First-principles data

Calculations on CrB-type YGe (Cmcm) with PBEsol yield an E_f of -0.98 eV per atom.
With r2SCAN, we obtain for tetragonal MgCdSi2As4 (I-4) an EFG Vzz (As) of -16.0 ×10²¹ V/m², an electric field gradient asymmetry η at the arsenic nucleus of 0.75, a magnitude of the As quadrupole coupling constant of 120 MHz and a highest As NQR frequency of 65.5 MHz.
Calculations on an a-Al0.7Zr0.3O1.2N0.3/Ge stack with r2SCAN (remark: a learned potential made the glass; this method failed its lab check) yield a density of the insulating layer of 3.787 g/cm^3 and an optical dielectric constant of the insulator of 3.675.
Calculations on rhombohedral BeGaPSe (R3m) with HSE06+D3 yield an E_f of -0.66 eV per atom.
Calculations on a sheet of InGaSSe (+1.5% biaxial strain in its plane) with WC yield a conduction band minimum below the vacuum level of 3.73 eV.
With r2SCAN + spin-orbit coupling, we obtain for rhombohedral Tl3MgIn3Br8 (R-3m) a valence-band split-off energy of 0.059 eV, an energy separation of the spin-split valence bands of 0.00 meV, a coefficient α of the SOC-induced valence-band spin splitting of 0.00 eV Å, a CB spin splitting of 0.00 meV and a linear spin-splitting coefficient of the conduction band of 0.00 eV Å.
Calculations on monoclinic Mg5Ag5Ga2 (C2/m) with r2SCAN yield a volume of 18.0 Å^3/atom.
With r2SCAN+U, we obtain for monoclinic Tl2NiGeO6 (C2/m) a hull distance of 53 meV per atom, a mass density of 9.45 g/cm^3 and a ΔEf with SOC of -1.209 eV per atom.
With r2SCAN, we obtain for tetragonal Ag2ZnSiTe4 (I-4) a κL along the highest-κ direction at room temperature (r2SCAN, BTE) of 1.28 W m-1 K-1 and a fraction of bulk lattice thermal conductivity retained at a grain size of 50 nm at room temperature (r2SCAN) of 51.8 %.
With MEAM (force field), we obtain for tetragonal Pt4Cu5 (I4/mmm) a volume of 13.4 Å^3/atom.
With r2SCAN, we obtain for rhombohedral ZrTiNi2 (R-3m) a calculated band gap of 0.00 eV.
With r2SCAN + spin-orbit coupling, we obtain for electrons in LiNbO3-type magnesium titanate a S at carrier concentration 1e+18 cm⁻³ and T = 300 K of -781 uV/K, a S at carrier concentration 1e+19 cm⁻³ and T = 300 K of -583 uV/K, a S at carrier concentration 1e+20 cm⁻³ and T = 300 K of -385 uV/K and a S at carrier concentration 1e+21 cm⁻³ and T = 300 K of -193 uV/K.